PrGaTeO6 (P-31c)
functional: DFT (r2SCAN)
conduction-band density-of-states effective mass: 0.49 m₀
electron effective density of states (Nc) at 300 K: 8.5e+18 cm^-3
energy of the next conduction band above the lowest one: 0.76 eV
hole effective mass: 5.4 m₀
hole DOS effective mass: 14 m₀
effective density of states for holes at T = 300 K: 1.3e+21 cm^-3

Zn4HgSe2Te3 (#160)
functional: PET-OMat-S+D3(BJ) (machine-learned potential)
lowest zone-center optical phonon frequency (negative if imaginary): 17.96 1/cm

C20H20CoN2O8 (P-1)
functional: r²SCAN+rVV10
formation energy: -0.36 eV atom⁻¹

AgMgTi4Zr6 (#139)
functional: PET-MAD-S 1.6 (machine-learned potential)
remark: doubtful: it relaxed to a cell whose proportions differ from the given one's by over 8%
Hill shear modulus: 21.99 GPa
polycrystalline Young's modulus (Hill): 60.28 GPa
C11: 86.11 GPa
C12: 74.51 GPa
C13: 71.18 GPa
C33: 91.34 GPa